DFT results

At the r2SCAN+rVV10 level, K$_3$SmTb$_2$S$_6$ (C2/m) shows an enthalpy of formation of -2.2 eV per atom.
According to vdW-DF3-opt1, AgCd2GaSe4 (I-42m) has an enthalpy of formation of -0.5 eV per atom.
At the r2SCAN meta-GGA level, monoclinic double perovskite Sr$_2$CaMoO$_6$ shows an enthalpy of formation of -2.9 eV per atom.
According to r2SCAN meta-GGA, MgIr2Zn5 (Pmm2) has an enthalpy of formation of -0.2 eV per atom.
According to PET-MAD-S 1.6 (machine-learned potential), CsKTaBr$_4$I$_2$ (I$\bar{4}$m2) has an enthalpy of formation of -1.5 eV per atom.
According to r2SCAN meta-GGA, VRuRhPt (Pmmm) has an enthalpy of formation of -0.4 eV per atom.
According to r2SCAN+rVV10, Ba(OH)I (Pnma) has an enthalpy of formation of -2.1 eV per atom.
At the r2SCAN meta-GGA level, La3NpP2N8 (P-3m1) shows an enthalpy of formation of -1.4 eV per atom.
At the r2SCAN+rVV10 level, Ag$_5$SiTe$_6$ (C2/m) shows an enthalpy of formation of 0.0 eV per atom.
According to HSE06 hybrid DFT, VPdPt (Fddd) (remark: doubtful: it includes the strain energy of another functional's geometry) has an enthalpy of formation of -0.5 eV per atom.
At the r2SCAN+rVV10 level, C$_{21}$H$_{14}$F$_2$O$_2$ (P$\bar{1}$) shows an enthalpy of formation of -0.2 eV per atom.
According to GGA-PBEsol, TlKS (Pnma) has an enthalpy of formation of -0.7 eV per atom.